{"formula": "CdGa2TeSe3", "sg": "P1", "xc": "r2SCAN+rVV10", "distance to the next valence band [eV]": 0.09}
{"formula": "Si2Te3S", "sg": "Cm", "xc": "r2SCAN+rVV10", "distance to the next valence band [eV]": 0.53}
{"formula": "BaBi2Ga2O7", "sg": "C2", "xc": "DFT (r2SCAN)", "distance to the next valence band [eV]": 0.11}
{"formula": "Li4GaTaO6", "sg": "C2", "xc": "DFT (r2SCAN)", "distance to the next valence band [eV]": 0.01}
{"formula": "Li4HfGeO6", "sg": "C2", "xc": "DFT (r2SCAN)", "distance to the next valence band [eV]": 0.01}
{"formula": "Fr2GeP2", "sg": "Ibam", "xc": "r2SCAN+rVV10", "distance to the next valence band [eV]": 0.40}
{"formula": "Ta2Co2InSb", "sg": "I-42d", "xc": "DFT (r2SCAN)", "distance to the next valence band [eV]": 0.00}
{"formula": "MgCd3(SeO3)4", "sg": "P-1", "xc": "DFT (r2SCAN)", "distance to the next valence band [eV]": 0.00}
{"formula": "C11H9N5S", "sg": "P-1", "xc": "r2SCAN+rVV10", "distance to the next valence band [eV]": 0.18}
{"formula": "RbNa2TlBr6", "sg": "R3", "xc": "r2SCAN+rVV10", "distance to the next valence band [eV]": 0.00}
{"formula": "RbBa2LaTe4", "sg": "P2/m", "xc": "r2SCAN+rVV10", "distance to the next valence band [eV]": 0.00}
{"formula": "LaTiSbO6", "sg": "P-31c", "xc": "DFT (r2SCAN)", "distance to the next valence band [eV]": 0.00}
{"formula": "RbNdTeSe", "sg": "R3m", "xc": "r2SCAN+rVV10", "distance to the next valence band [eV]": 0.00}
{"formula": "K2TiGeS5", "sg": "Cmc21", "xc": "r2SCAN+rVV10", "distance to the next valence band [eV]": 0.00}
{"formula": "Rb2ZrIBr5", "sg": "I4mm", "xc": "r2SCAN+rVV10", "distance to the next valence band [eV]": 0.00}
{"formula": "BaSn2Te3", "sg": "Pmc21", "xc": "r2SCAN+rVV10", "distance to the next valence band [eV]": 0.01}